According to HSE06 + SOC, In0.0625Al0.9375P/GaAs0.125P0.875 on In0.0625Al0.9375P(001) has a barrier height for electrons going from In<sub>0.0625</sub>Al<sub>0.9375</sub>P to GaAs<sub>0.125</sub>P<sub>0.875</sub> of 0.495 eV, a barrier height for holes going from In<sub>0.0625</sub>Al<sub>0.9375</sub>P to GaAs<sub>0.125</sub>P<sub>0.875</sub> of -0.642 eV, a calculated energy gap of In<sub>0.0625</sub>Al<sub>0.9375</sub>P of 2.228 eV and a calculated energy gap of GaAs<sub>0.125</sub>P<sub>0.875</sub> of 2.081 eV. According to HSE06 + SOC, the In<sub>0.4375</sub>Al<sub>0.25</sub>Ga<sub>0.3125</sub>As<sub>0.375</sub>P<sub>0.625</sub>/AlP<sub>0.5625</sub>As<sub>0.4375</sub> interface on GaAs(001) has a barrier height for electrons going from In0.4375Al0.25Ga0.3125As0.375P0.625 to AlP0.5625As0.4375 of -0.323 eV, a barrier height for holes going from In0.4375Al0.25Ga0.3125As0.375P0.625 to AlP0.5625As0.4375 of 0.373 eV, a calculated energy gap of In<sub>0.4375</sub>Al<sub>0.25</sub>Ga<sub>0.3125</sub>As<sub>0.375</sub>P<sub>0.625</sub> of 1.852 eV and a calculated energy gap of AlP0.5625As0.4375 of 1.902 eV.